We ran r2SCAN on V$_3$Cr$_3$Sn$_2$ (R32) and found that its intraband plasma frequency is 2.03 eV, its root-mean-square Fermi velocity is 2.77 ×10⁵ m/s, its product of resistivity and mean free path is 34.8 ×10⁻¹⁶ Ω m², its minimum unscreened plasma frequency is 2.00 eV, its largest intraband plasma frequency is 2.08 eV and its figure of merit ρλ along the optimal transport axis is 33.3 ×10⁻¹⁶ Ω m².
We ran r2SCAN on SrFeCoP$_2$ (I$\bar{4}$m2) and found that its intraband plasma frequency is 3.41 eV, its root-mean-square Fermi velocity is 4.50 ×10⁵ m/s, its product of resistivity and mean free path is 20.6 ×10⁻¹⁶ Ω m², its minimum unscreened plasma frequency is 2.17 eV, its largest intraband plasma frequency is 3.88 eV and its figure of merit ρλ along the optimal transport axis is 16.1 ×10⁻¹⁶ Ω m².
We ran r2SCAN+rVV10 on Nb$_2$NiTe$_5$ (Cmcm) and found that its intraband plasma frequency is 1.00 eV, its root-mean-square Fermi velocity is 2.05 ×10⁵ m/s, its product of resistivity and mean free path is 117 ×10⁻¹⁶ Ω m², its minimum unscreened plasma frequency is 0.33 eV, its largest intraband plasma frequency is 1.47 eV and its figure of merit ρλ along the optimal transport axis is 59.9 ×10⁻¹⁶ Ω m².
We ran r2SCAN on Ba$_2$Au$_{12}$Al$_7$ (P$\bar{6}$) and found that its intraband plasma frequency is 3.69 eV, its root-mean-square Fermi velocity is 5.91 ×10⁵ m/s, its product of resistivity and mean free path is 22.4 ×10⁻¹⁶ Ω m², its minimum unscreened plasma frequency is 2.93 eV, its largest intraband plasma frequency is 4.87 eV and its figure of merit ρλ along the optimal transport axis is 13.7 ×10⁻¹⁶ Ω m².
We ran r2SCAN on Sc$_3$Ru$_4$In (R$\bar{3}$m) and found that its intraband plasma frequency is 3.98 eV, its root-mean-square Fermi velocity is 3.57 ×10⁵ m/s, its product of resistivity and mean free path is 11.9 ×10⁻¹⁶ Ω m², its minimum unscreened plasma frequency is 3.95 eV, its largest intraband plasma frequency is 4.00 eV and its figure of merit ρλ along the optimal transport axis is 11.8 ×10⁻¹⁶ Ω m².
We ran r2SCAN on Ta$_2$Ga$_3$Al$_4$ (C2/m) and found that its intraband plasma frequency is 3.16 eV, its root-mean-square Fermi velocity is 4.34 ×10⁵ m/s, its product of resistivity and mean free path is 22.7 ×10⁻¹⁶ Ω m², its minimum unscreened plasma frequency is 2.79 eV, its largest intraband plasma frequency is 3.59 eV and its figure of merit ρλ along the optimal transport axis is 17.8 ×10⁻¹⁶ Ω m².
We ran r2SCAN+rVV10 on Ag3SnTe2 (C2/m) and found that its intraband plasma frequency is 1.33 eV, its root-mean-square Fermi velocity is 5.20 ×10⁵ m/s, its product of resistivity and mean free path is 153 ×10⁻¹⁶ Ω m², its minimum unscreened plasma frequency is 1.20 eV, its largest intraband plasma frequency is 1.40 eV and its figure of merit ρλ along the optimal transport axis is 126 ×10⁻¹⁶ Ω m².
We ran r2SCAN on NiPt$_2$Ge$_3$ (C2/m) and found that its intraband plasma frequency is 6.00 eV, its root-mean-square Fermi velocity is 7.69 ×10⁵ m/s, its product of resistivity and mean free path is 10.9 ×10⁻¹⁶ Ω m², its minimum unscreened plasma frequency is 4.71 eV, its largest intraband plasma frequency is 7.11 eV and its figure of merit ρλ along the optimal transport axis is 7.72 ×10⁻¹⁶ Ω m².
When CoPd$_4$Pt$_4$ (I4/mmm) is calculated with r2SCAN, the intraband plasma frequency is 5.71 eV, the root-mean-square Fermi velocity is 4.34 ×10⁵ m/s, the product of resistivity and mean free path is 7.99 ×10⁻¹⁶ Ω m², the minimum unscreened plasma frequency is 5.58 eV, the largest intraband plasma frequency is 5.78 eV and the figure of merit ρλ along the optimal transport axis is 7.94 ×10⁻¹⁶ Ω m².
When ordered Hf$_{0.25}$Zr$_{0.75}$Pd$_3$ (P4/mmm) is calculated with r2SCAN, the intraband plasma frequency is 2.46 eV, the root-mean-square Fermi velocity is 3.67 ×10⁵ m/s, the product of resistivity and mean free path is 40.2 ×10⁻¹⁶ Ω m², the minimum unscreened plasma frequency is 2.21 eV, the largest intraband plasma frequency is 2.57 eV and the figure of merit ρλ along the optimal transport axis is 36.9 ×10⁻¹⁶ Ω m².
When BaCuAl$_2$ (R3m) is calculated with r2SCAN, the intraband plasma frequency is 4.00 eV, the root-mean-square Fermi velocity is 5.26 ×10⁵ m/s, the product of resistivity and mean free path is 18.4 ×10⁻¹⁶ Ω m², the minimum unscreened plasma frequency is 2.75 eV, the largest intraband plasma frequency is 4.50 eV and the figure of merit ρλ along the optimal transport axis is 15.3 ×10⁻¹⁶ Ω m².
When MgZr$_6$Rh$_5$ (Immm) is calculated with r2SCAN, the intraband plasma frequency is 3.08 eV, the root-mean-square Fermi velocity is 3.18 ×10⁵ m/s, the product of resistivity and mean free path is 17.7 ×10⁻¹⁶ Ω m², the minimum unscreened plasma frequency is 2.70 eV, the largest intraband plasma frequency is 3.26 eV and the figure of merit ρλ along the optimal transport axis is 15.7 ×10⁻¹⁶ Ω m².
We ran r2SCAN on Ba5Ag2Au5 (C2/m) and found that its intraband plasma frequency is 2.30 eV, its root-mean-square Fermi velocity is 3.68 ×10⁵ m/s, its product of resistivity and mean free path is 37.4 ×10⁻¹⁶ Ω m², its minimum unscreened plasma frequency is 1.85 eV, its largest intraband plasma frequency is 2.70 eV and its figure of merit ρλ along the optimal transport axis is 30.0 ×10⁻¹⁶ Ω m².
We ran r2SCAN on FeAl (P21/m) and found that its intraband plasma frequency is 2.82 eV, its root-mean-square Fermi velocity is 2.68 ×10⁵ m/s, its product of resistivity and mean free path is 17.9 ×10⁻¹⁶ Ω m², its minimum unscreened plasma frequency is 2.01 eV, its largest intraband plasma frequency is 3.55 eV and its figure of merit ρλ along the optimal transport axis is 11.9 ×10⁻¹⁶ Ω m².
When Li2BaMg2Si2 (R-3m) is calculated with r2SCAN, the intraband plasma frequency is 0.68 eV, the root-mean-square Fermi velocity is 2.58 ×10⁵ m/s, the product of resistivity and mean free path is 288 ×10⁻¹⁶ Ω m², the minimum unscreened plasma frequency is 0.67 eV, the largest intraband plasma frequency is 0.69 eV and the figure of merit ρλ along the optimal transport axis is 278 ×10⁻¹⁶ Ω m².
We ran r2SCAN on Mg$_8$Ir$_2$Pd (Immm) and found that its intraband plasma frequency is 4.97 eV, its root-mean-square Fermi velocity is 6.62 ×10⁵ m/s, its product of resistivity and mean free path is 13.9 ×10⁻¹⁶ Ω m², its minimum unscreened plasma frequency is 4.14 eV, its largest intraband plasma frequency is 5.49 eV and its figure of merit ρλ along the optimal transport axis is 11.7 ×10⁻¹⁶ Ω m².